Ra2AgScO4 in P4/mmm, tetragonal | r2SCAN shifted to the HSE06 gap | long-wavelength refractive index 2.10 | clamped-ion dielectric permittivity ε(∞) 4.41 | index of refraction at 589 nm 2.18 | Δn(λ → ∞) 0.093 | birefringence (λ = 589 nm) 0.114 | Abbe number Vd 18
KPuGe2Br8 in P-1, triclinic | r2SCAN+rVV10 shifted to the HSE06 gap | long-wavelength refractive index 1.92 | clamped-ion dielectric permittivity ε(∞) 3.68 | index of refraction at 589 nm 1.97 | Δn(λ → ∞) 0.105 | birefringence (λ = 589 nm) 0.125 | Abbe number Vd 24
Ca2SmTaO6 in Pc, monoclinic | r2SCAN shifted to the HSE06 gap | long-wavelength refractive index 1.97 | clamped-ion dielectric permittivity ε(∞) 3.86 | index of refraction at 589 nm 2.00 | Δn(λ → ∞) 0.042 | birefringence (λ = 589 nm) 0.044 | Abbe number Vd 41
vanadium(IV) oxyfluoride in P1, triclinic | r2SCAN+U shifted to the HSE06 gap | long-wavelength refractive index 1.97 | clamped-ion dielectric permittivity ε(∞) 3.89 | index of refraction at 589 nm 2.14 | Δn(λ → ∞) 0.647 | birefringence (λ = 589 nm) 0.885 | optical absorption edge at 1 μm⁻¹ (direct transitions only) 2.75 eV
C12H8O4 in P-1, triclinic | r2SCAN+rVV10 shifted to the HSE06 gap | long-wavelength refractive index 1.93 | clamped-ion dielectric permittivity ε(∞) 3.73 | index of refraction at 589 nm 2.05 | Δn(λ → ∞) 0.733 | birefringence (λ = 589 nm) 0.906 | Abbe number Vd 9.1
Rb2Cu2USe4 in C2/m, monoclinic | r2SCAN+rVV10 shifted to the HSE06 gap | long-wavelength refractive index 2.48 | clamped-ion dielectric permittivity ε(∞) 6.14 | index of refraction at 589 nm 2.91 | Δn(λ → ∞) 0.333 | birefringence (λ = 589 nm) 0.770 | optical absorption edge at 1 μm⁻¹ (direct transitions only) 2.03 eV
Mg2SnBr6 in P-31m, trigonal | r2SCAN+rVV10 shifted to the HSE06 gap | long-wavelength refractive index 2.02 | clamped-ion dielectric permittivity ε(∞) 4.09 | index of refraction at 589 nm 2.10 | Δn(λ → ∞) 0.075 | birefringence (λ = 589 nm) 0.082 | Abbe number Vd 17
TbH2Br in R-3m, rhombohedral | r2SCAN+rVV10 shifted to the HSE06 gap | long-wavelength refractive index 2.26 | clamped-ion dielectric permittivity ε(∞) 5.09 | index of refraction at 589 nm 2.41 | Δn(λ → ∞) 0.150 | birefringence (λ = 589 nm) 0.248 | optical absorption edge at 1 μm⁻¹ (direct transitions only) 2.69 eV
Sm2SeO6 in P21/c, monoclinic | r2SCAN shifted to the HSE06 gap | long-wavelength refractive index 1.93 | clamped-ion dielectric permittivity ε(∞) 3.74 | index of refraction at 589 nm 1.96 | Δn(λ → ∞) 0.033 | birefringence (λ = 589 nm) 0.034 | Abbe number Vd 48
Li3Pu2Cl8 in P-1 | r2SCAN shifted to the HSE06 gap | long-wavelength refractive index 2.71 | clamped-ion dielectric permittivity ε(∞) 7.36 | index of refraction at 589 nm 1.87 | Δn(λ → ∞) 1.987 | birefringence (λ = 589 nm) 0.211 | optical absorption edge at 1 μm⁻¹ (direct transitions only) 0.42 eV
Rb7O2Cl3 in I4/mmm, tetragonal | r2SCAN+rVV10 shifted to the HSE06 gap | long-wavelength refractive index 1.60 | clamped-ion dielectric permittivity ε(∞) 2.56 | index of refraction at 589 nm 1.65 | Δn(λ → ∞) 0.031 | birefringence (λ = 589 nm) 0.158 | optical absorption edge at 1 μm⁻¹ (direct transitions only) 2.03 eV
Na2SrOsCl8 in P2/m | r2SCAN+rVV10 shifted to the HSE06 gap | long-wavelength refractive index 1.83 | clamped-ion dielectric permittivity ε(∞) 3.37 | index of refraction at 589 nm 1.91 | Δn(λ → ∞) 0.088 | birefringence (λ = 589 nm) 0.150 | optical absorption edge at 1 μm⁻¹ (direct transitions only) 1.96 eV